At the DD-RSH-CAM level, substitutional tin on the antimony site (Sn_Sb) in NbSbO₄ (space group #33) shows a transition level (−/+) above E_v of 1.82 eV and a transition level (−/+) below E_c of 2.48 eV.

At the DFT-HSE06 level, interstitial Li in amorphous AlN (mean over sites) (remark: this method failed its lab check in oxides; a learned potential made the glass; the carrier often lies away from the defect) shows a donor level (0/+) above E_v of 2.99 eV and a donor level (0/+) below E_c of 0.53 eV.

According to r²SCAN with HSE06 band edges, substitutional arsenic on the aluminum site (As_Al) in α-Al₂O₃ (space group #167) has a transition level (4−/2−) above E_v of 7.75 eV and a transition level (4−/2−) below E_c of 0.34 eV.

According to r²SCAN with HSE06 band edges, interstitial Sr in SrSnO3 (space group Cmcm) (remark: further charges may be stable) has a transition level (0/2+) above E_v of 3.60 eV and a transition level (0/2+) below E_c of 0.53 eV.

According to DD-RSH-CAM, substitutional chlorine on the oxygen site (Cl_O) in VNaO₂F₂ (space group #4) (site 2a: 0.22 0.04 0.56) (remark: further charges may be stable) has a donor level (0/+) above E_v of 2.40 eV and a donor level (0/+) below E_c of 3.82 eV.

According to DFT-HSE06, lithium at an interstitial site (Liᵢ) in scrutinyite-type SnO₂ has a donor level (0/+) above E_v of 3.11 eV and a donor level (0/+) below E_c of 0.02 eV.

At the r²SCAN with HSE06 band edges level, a zinc interstitial (Znᵢ) in Ti₃Zn₂O₈ (space group #212) (remark: further charges may be stable) shows a double donor level (+/2+) above E_v of 3.73 eV and a double donor level (+/2+) below E_c of 0.69 eV.

According to r²SCAN with HSE06 band edges, Al on Sn's site in HfSnO4 (space group Cmmm) has an acceptor level (−/0) above E_v of 0.97 eV and an acceptor level (−/0) below E_c of 3.15 eV.

At the DD-RSH-CAM level, substitutional fluorine on the oxygen site (F_O) in kermesite (Sb₂OS₂) (space group #2) (lattice site 2i, frac. coords [0.03, 0.4, 0.07]) (remark: further charges may be stable) shows a donor level (0/+) above E_v of 2.16 eV and a donor level (0/+) below E_c of 0.01 eV.

At the r²SCAN with HSE06 band edges level, substitutional gallium on the germanium site (Ga_Ge) in Al₆Ge₅ (space group #167) (atomic position 18e: 0.35, 0, 0.25) shows an acceptor level (−/0) above E_v of 0.00 eV and an acceptor level (−/0) below E_c of 0.82 eV.

At the r²SCAN with HSE06 band edges level, substitutional fluorine on the oxygen site (F_O) in langasite-type NbAl₃Ca₃Si₂O₁₄ (2d (1/3, 2/3, z) with z = 0.78) (remark: further charges may be stable) shows a donor level (0/+) above E_v of 4.35 eV and a donor level (0/+) below E_c of 1.24 eV.

At the r²SCAN+rVV10 with HSE06 band edges level, substitutional carbon on the phosphorus site (C_P) in In₄As₃P (space group #25) shows an acceptor level (−/0) above E_v of 0.02 eV and an acceptor level (−/0) below E_c of 0.62 eV.

According to DFT-HSE06, O on Bi's site in Al2BiSb (space group I-42d) has a transition level (−/+) above E_v of 0.53 eV and a transition level (−/+) below E_c of 0.73 eV.

According to r²SCAN with HSE06 band edges, substitutional lithium on the magnesium site (Li_Mg) in SnMg₂SiP₄ (space group #82) (2c site (0, 0.5, 0.25)) (remark: further charges may be stable) has an acceptor level (−/0) above E_v of 0.51 eV and an acceptor level (−/0) below E_c of 1.83 eV.

At the DFT-HSE06 level, the fluorine vacancy (V_F) in LuSeO₃F (space group #11) (remark: further charges may be stable) shows a donor level (0/+) above E_v of 4.15 eV and a donor level (0/+) below E_c of 1.27 eV.

According to DFT-HSE06, substitutional tellurium on the antimony site (Te_Sb) in Sb₂S₃ (space group #12) (lattice site 4i, frac. coords [0.01, 0, 0.29]) has a transition level (−/+) above E_v of 1.05 eV, a transition level (−/+) below E_c of 0.71 eV, a transition level (3−/−) above E_v of 1.25 eV and a transition level (3−/−) below E_c of 0.51 eV.